Task: estimate the GGA-PBEsol result for CdMgS3Zn (P3m1).
Answer: low-frequency dielectric constant 8.5

Q: What does r2SCAN+U give for Co2Cs2O5 (P321)?
A: The highest magnetic moment on any atom is 2.79 Bohr magnetons, the Js is 0.00 T and the magnetic energy difference ΔE = E_other − EFM (lowest-energy other order) is -502 meV per magnetic atom.

Q: What does r2SCAN+rVV10 give for AsNdOPt (P4/nmm)?
A: The degree of current spin polarization (negative when minority-spin dominated) is 0.0 %, the rms Fermi velocity is 6.29 10⁵ m/s, the ħω_p (minimum over directions) is 0.71 eV, the ρλ product is 16.7 10⁻¹⁶ Ω m², the minimum ρλ over the transport axes is 11.2 10⁻¹⁶ Ω m² and the resistivity–mean free path product along the least favorable axis is 608.6 10⁻¹⁶ Ω m².

Q: What does DD-r2SCANH with spin-orbit coupling give for I2O4Pb3Te (Amm2)?
A: The calculated VBM–CBM gap is 2.58 eV.